MACE-MPA-0 (machine-learned potential) run on CuIn2O4 (copper indium oxide) (Fd-3m) finished: unit cell volume (56 atoms) = 739.3 Å³
MACE-MPA-0 (machine-learned potential) run on LuBiAl2O6 (lutetium bismuth aluminum oxide) (P4/mmm) finished: unit cell volume (Z = 1) = 104.4 Å³
HSE06+D3 run on AlBr2 (aluminum bromide) (C2/m) finished: unit cell volume (12 atoms) = 418.0 Å³
HSE run on In2TaAlB8 (P6/mmm) finished: conventional cell volume = 134.4 Å³, number of atoms in the cell = 12
GGA-PBEsol run on Rb2BiSbO4 (C2) finished: unit cell volume = 332.6 Å³, number of formula units Z = 2
optB86b-vdW run on Al4P3As (Amm2) finished: volume of the unit cell (16 atoms) = 340.5 Å³, volume per atom = 21.28 Å³
GGA-PBE run on Ru2TiSi (ruthenium titanium silicide) (Fm-3m) finished: cell volume V = 215.5 Å³, number of atoms in the cell = 16
GGA-PBEsol run on La2NO2PPd2 (P4mm) finished: volume of the unit cell (8 atoms) = 132.1 Å³
r²SCAN run on tantalum arsenide (I41md) finished: volume of the conventional unit cell = 139.2 Å³, number of formula units Z = 4
r²SCAN+U+rVV10 run on FeCrBr4 (iron chromium bromide) (P21/c) finished: unit-cell volume (Z = 2) = 310.3 Å³
GGA-PBEsol run on InScN2 (Pmc21) finished: conventional cell volume = 118.2 Å³, number of formula units Z = 2
GGA-PBE run on In2GaN3 (indium gallium nitride) (P3m1) finished: unit cell volume (Z = 1) = 87.95 Å³